Calculated properties

According to PET-OMATPES, in a cluster expansion on structures that the potential relaxed and DFT didn't, Ni₂BeSi₂ in P3̄m1, trigonal (pair: Be Si) (remark: or higher) has a temperature of full disorder by a learned potential's cluster expansion of 4000 K.